DFT results

[r²SCAN] YSn (Cmcm): ħω_p = 3.66 eV, root mean square (RMS) electron velocity on the Fermi surface = 5.11 ×10⁵ m/s, interconnect figure of merit ρλ = 20.1 ×10⁻¹⁶ Ω m², minimum plasma frequency = 2.20 eV, plasma frequency along the direction where it is highest = 5.20 eV, ρλ along the most favorable axis = 9.76 ×10⁻¹⁶ Ω m²
[DD-RSH-CAM] Mg₃Se₂S (Cc), F_S: charge-state transition level (+1/0) referenced to the VBM = 3.79 eV, charge-state transition level (+1/0) under the CBM = 1.01 eV, charge-state transition level (0/-1) referenced to the VBM = 4.13 eV, charge-state transition level (0/-1) under the CBM = 0.67 eV
[MACE-MPA-0 (machine-learned potential)] Hf₄TiN₄ (I4/m): lowest ω_opt(Γ) (< 0 if imaginary) = 109.5 cm-1
[HSE] ordered Hf₀.₅Zr₀.₅O₂ (Pc), (Hᵢ + Sr_Hf) complex, ordered alloy structure (remark: the host may rearrange around Sr_Hf–H_i(+2); the host may rearrange around Sr_Hf–H_i(+1)): charge-state transition level (+2/+1) referenced to the VBM = 0.61 eV, charge-state transition level (+2/+1) under the CBM = 4.98 eV
[r²SCAN] Sr2Au6ZnSn (C2/m): D(EF) = 0.30 per eV per atom
[r²SCAN] Rh₂HfIn (P4/mmm): wavelength of the reflectance dip = 420 nm, reflectance at the local minimum of the reflection spectrum = 38 %
[r2SCAN+rVV10] CsVS₃ (P1̄): me* = 5.90 m_0
[PBEsol+DMFT] cubic tetranickel nitride, biaxially strained by +1.2% in the (001) plane: largest local d moment surviving at long times in the paramagnet = 0.807 μB, max. d-shell μ_inst = 1.073 μB